DFT results

compound	symmetry	functional	mean LO phonon frequency ωLO [meV]
Ca3Te2S	#164	r2SCAN+rVV10 and r2SCAN	33